Q: What does PBEsol+DMFT give for ordered Hf$_{1.5}$Ti$_{0.5}$CN [P4mm, no. 99]?
A: The electronic heat capacity coefficient is 2.564 mJ/(mol K²).

Q: What does PBEsol+DMFT give for barium ruthenium carbide (BaRu$_2$C$_2$) [I4/mmm, no. 139] (lattice parameters set to BaFe$_2$C$_2$ values)?
A: The electronic heat capacity coefficient is 8.635 mJ/(mol K²).

Task: estimate the PBEsol+DMFT result for the (001) surface of Y3Fe4Ga4 [I-43m] (7.3 Å film).
Answer: electronic heat capacity coefficient 60.03 mJ/(mol K²)

Q: What does PBEsol+DMFT give for intermetallic TaNi [P4/nmm, no. 129]?
A: The electronic heat capacity coefficient is 2.868 mJ/(mol K²).

Task: estimate the PBEsol+DMFT result for tetragonal CoPtAg2Al4 [P4mm, tetragonal].
Answer: electronic heat capacity coefficient 12.816 mJ/(mol K²)

Task: estimate the PBEsol+DMFT result for W2RuAl3 [P63/mmc].
Answer: electronic heat capacity coefficient 6.108 mJ/(mol K²)

Q: What does PBEsol+DMFT give for vanadium chromium manganese germanide (VCrMnGe) [F$\bar{4}$3m, no. 216] (-1.2% uniaxial strain parallel to [110])?
A: The electronic heat capacity coefficient is 17.324 mJ/(mol K²).

Task: estimate the PBEsol+DMFT result for Cr2Co5Ni [I4/mmm].
Answer: electronic heat capacity coefficient 47.184 mJ/(mol K²)

Q: What does PBEsol+DMFT give for NbIrLi [P-62m]?
A: The electronic heat capacity coefficient is 4.884 mJ/(mol K²).

Q: What does PBEsol+DMFT give for intermetallic Zr$_2$Al$_3$Ni [R$\bar{3}$m, no. 166]?
A: The electronic heat capacity coefficient is 14.496 mJ/(mol K²).

Task: estimate the PBEsol+DMFT result for the (110) surface of TiNbMoZn [P4mm] (4.6 Å film).
Answer: electronic heat capacity coefficient 9.708 mJ/(mol K²)

Q: What does PBEsol+DMFT give for Ti$_2$PSe$_2$ [R$\bar{3}$m, no. 166]?
A: The electronic heat capacity coefficient is 5.705 mJ/(mol K²).